DFT results

* TaInSrBaO<sub>6</sub> (space group F-43m): GGA-PBE unit-cell volume 578.0 Å³, number of atoms in the cell 40
* Ba2ZnUO6 (space group Fm-3m): r2SCAN+rVV10 unit-cell volume 585.2 Å³, number of formula units Z 4
* Ta<sub>2</sub>SiGe<sub>3</sub> (space group P3m1): r²SCAN unit-cell volume 138.9 Å³, number of atoms in the cell 6
* Cu<sub>2</sub>AgNi (space group P2/m): EAM (force field) unit-cell volume (Z = 1) 53.36 Å³, volume per atom 13.34 Å³
* Cu<sub>3</sub>CoMg<sub>2</sub> (space group P-43m): r²SCAN unit-cell volume 334.3 Å³, number of formula units Z 4
* ZrHfFeLiO<sub>6</sub> (space group R3): GGA-PBEsol unit-cell volume (hexagonal axes) 339.1 Å³, number of formula units Z 3
* TiCuAl5 (space group P4/mmm): GGA-PBEsol unit-cell volume (Z = 1) 109.0 Å³
* MgBi2TiO6 (space group R-3): GGA-PBEsol unit-cell volume (hexagonal axes) 366.6 Å³, number of formula units Z 3
* IrGe<sub>4</sub> (space group P3<sub>1</sub>21): SevenNet-0 (machine-learned potential) unit-cell volume (15 atoms) 269.7 Å³
* SnPb<sub>5</sub>CaGeO<sub>2</sub> (space group Amm2): GGA-PBEsol unit-cell volume 479.1 Å³, number of atoms in the cell 20, volume per atom 23.96 Å³
* NiPd3Zn4As4 (space group P-43m): LDA unit-cell volume 193.4 Å³, number of formula units Z 1
* VFeAl (space group Imma): r²SCAN unit-cell volume (Z = 4) 162.4 Å³, volume per atom 13.53 Å³
* CoNi2Zn4 (space group I4/mmm): r²SCAN unit-cell volume 179.9 Å³, number of formula units Z 2, volume per atom 12.85 Å³
* Ga4AlP4Sb (space group Imm2): r²SCAN unit-cell volume (20 atoms) 436.8 Å³, volume per atom 21.84 Å³
* RuMo<sub>2</sub>V<sub>3</sub> (space group P4/mmm): GGA-PBEsol unit-cell volume (Z = 1) 82.34 Å³, volume per atom 13.72 Å³
* AgGaTe2 (space group Pmn21): GGA-PBEsol unit-cell volume (8 atoms) 240.5 Å³
* perovskite-type rubidium tantalate: HSE unit-cell volume 65.26 Å³, number of atoms in the cell 5
* Mn<sub>6</sub>Ni<sub>5</sub>K<sub>6</sub>O<sub>23</sub> (space group P1): r2SCAN+U unit-cell volume (40 atoms) 509.6 Å³
* BaSr2NiO4 (space group C2/c): r2SCAN50 unit-cell volume (32 atoms) 520.1 Å³
* CuYOS (space group Pmm2): GGA-PBEsol unit-cell volume 66.42 Å³, number of formula units Z 1, volume per atom 16.61 Å³
* InLa<sub>3</sub>B (space group Pm-3m): r²SCAN unit-cell volume 152.9 Å³, number of formula units Z 1, volume per atom 30.59 Å³
* InCuC<sub>2</sub>O<sub>6</sub> (space group R-3): r²SCAN unit-cell volume (hexagonal axes) 312.9 Å³, number of atoms in the cell 30
* Al<sub>3</sub>CuTi<sub>2</sub> (space group Cm): MACE-MPA-0 (machine-learned potential) unit-cell volume 183.4 Å³, number of formula units Z 2
* WSnO<sub>3</sub> (space group R3m): r2SCAN+rVV10 unit-cell volume (hexagonal axes) 1359 Å³, number of atoms in the cell 90, volume per atom 15.10 Å³
* NbSF3 (space group Imm2): r2SCAN+D4 unit-cell volume (20 atoms) 406.4 Å³, volume per atom 20.32 Å³
* Al<sub>4</sub>Ti<sub>3</sub> (space group I4/mmm): AM05 unit-cell volume 223.3 Å³, number of formula units Z 2
* ZrIn (space group P4/mmm): r²SCAN unit-cell volume 43.88 Å³, number of formula units Z 1
* BAl<sub>2</sub>P<sub>3</sub> (space group P3m1): PBEsol+D3(BJ) unit-cell volume 102.6 Å³, number of atoms in the cell 6, volume per atom 17.10 Å³
* NiCu3Ag2 (space group P-3m1): GGA-PBEsol unit-cell volume 78.56 Å³, number of formula units Z 1
* NiCu2Al (space group P2/m): GGA-PBE unit-cell volume 48.51 Å³, number of formula units Z 1
* InGeSi (space group C2/m): r²SCAN unit-cell volume (108 atoms) 2566 Å³
* Fe<sub>2</sub>Y<sub>2</sub>Ba<sub>4</sub>O<sub>11</sub> (space group Pmc2<sub>1</sub>): r2SCAN+U unit-cell volume 596.6 Å³, number of atoms in the cell 38